Simulation summary

Calculations on Ba7I2Cl12 (P-6, No. 174) with r2SCAN+rVV10 yield a n(Ba 5p) per atom summed over filled states of 6.0, an occupied Ba 5p band centre relative to the VBM of -10.96 eV, a n(I 5p) per atom summed over filled states of 5.7, an occupied I 5p band centre relative to the VBM of -0.40 eV, a n(Cl 3p) per atom summed over filled states of 5.8 and an occupied Cl 3p band centre relative to the VBM of -1.60 eV. Calculations on NiAsSe (P2_13, No. 198) with DFT-r2SCAN yield a n(Ni 3d) per atom summed over filled states of 8.8, a Ni 3d-band center vs. EF (occupied states) of -2.54 eV, a n(As 4s) per atom summed over filled states of 1.8, an As 4s-band center vs. EF (occupied states) of -11.15 eV, a n(As 4p) per atom summed over filled states of 3.3 and an As 4p-band center vs. EF (occupied states) of -4.03 eV. Calculations on NH6PO4 (I-42d, No. 122) with DFT-r2SCAN yield a n(N 2p) per atom summed over filled states of 4.2, an occupied N 2p band centre relative to the VBM of -6.47 eV, a n(H 1s) per atom summed over filled states of 0.4, an occupied H 1s band centre relative to the VBM of -6.71 eV, a n(P 3p) per atom summed over filled states of 1.1 and an occupied P 3p band centre relative to the VBM of -4.73 eV. Calculations on RbNiRhBr6 (P312) with r2SCAN+U+rVV10 yield a n(Rb 4p) per atom summed over filled states of 6.0, an occupied Rb 4p band centre relative to the VBM of -10.00 eV, a n(Ni 3d) per atom summed over filled states of 8.3, an occupied Ni 3d band centre relative to the VBM of -3.61 eV, a n(Rh 4d) per atom summed over filled states of 7.8 and an occupied Rh 4d band centre relative to the VBM of -1.91 eV. Calculations on MnK3Cs3Cl8 (R-3m, No. 166) with r2SCAN+U+rVV10 yield a n(Cl 3p) per atom summed over filled states of 5.8 and an occupied Cl 3p band centre relative to the VBM of -1.52 eV. With r2SCAN+rVV10, we obtain for HTeO3 (Pna2_1, No. 33) a n(O 2p) per atom summed over filled states of 5.0 and an occupied O 2p band centre relative to the VBM of -3.17 eV. Calculations on Sn5InLa2 (Pbam, No. 55) with DFT-r2SCAN yield a n(La 5d) per atom summed over filled states of 2.4, a La 5d-band center vs. EF (occupied states) of -2.85 eV, a n(La 4f) per atom summed over filled states of 0.2, a La 4f-band center vs. EF (occupied states) of -1.25 eV, a n(In 5s) per atom summed over filled states of 1.3 and an In 5s-band center vs. EF (occupied states) of -5.18 eV. Calculations on NbTa2Sc3C6 (C2/m, No. 12) with DFT-r2SCAN yield a n(Sc 3d) per atom summed over filled states of 1.8, a n(Ta 5d) per atom summed over filled states of 3.5, a n(Nb 4d) per atom summed over filled states of 3.8, a n(C 2p) per atom summed over filled states of 3.3 and a C 2p-band center vs. EF (occupied states) of -2.87 eV.